Calculated properties

r2SCAN meta-GGA run on Mg5Zn2In (space group I4/mcm) finished: bulk modulus = 47 GPa
PET-OMat-S (machine-learned potential) run on orthorhombic In2GaAl2Sb5 (space group Imm2, #44) finished: bulk modulus = 42 GPa
r2SCAN meta-GGA run on hexagonal La3Ir2In4 (space group P-6, #174) finished: bulk modulus = 82 GPa
GGA-PBEsol run on trigonal Co2PtTe6 (space group P-31m, #162) finished: bulk modulus = 64 GPa
r2SCAN meta-GGA run on tetragonal Mo8Ni (space group I4/mmm, #139) finished: bulk modulus = 260 GPa
r2SCAN meta-GGA run on rhombohedral CaBePF (space group R-3m, #166) finished: bulk modulus = 86 GPa
r2SCAN+rVV10 run on hexagonal Eu4OBr6 (space group P63mc, #186) finished: bulk modulus = 38 GPa
r2SCAN+rVV10 run on monoclinic C12H4B2Br2Cl4 (space group C2/c, #15) finished: bulk modulus = 12 GPa
r2SCAN meta-GGA run on KRaZrSbO6 (space group P4/nmm) finished: bulk modulus = 162 GPa
HSE06 hybrid DFT run on rhombohedral KIrS2 (space group R-3m, #166) finished: bulk modulus = 78 GPa
r2SCAN meta-GGA run on cubic BaNiAl (space group P213, #198) finished: bulk modulus = 46 GPa
r2SCAN meta-GGA run on monoclinic Pd3Se4 (space group C2/m, #12) finished: bulk modulus = 81 GPa
r2SCAN meta-GGA run on tetragonal Ti2VAlC (space group P4/mmm, #123) finished: bulk modulus = 165 GPa
r2SCAN meta-GGA run on tetragonal NiPdZnAl (space group P4mm, #99) finished: bulk modulus = 167 GPa
r2SCAN+U+rVV10 run on CsCrBr3 (space group C2/c) finished: bulk modulus = 18 GPa
r2SCAN meta-GGA run on monoclinic Ba2In2O5 (space group C2/c, #15) finished: bulk modulus = 105 GPa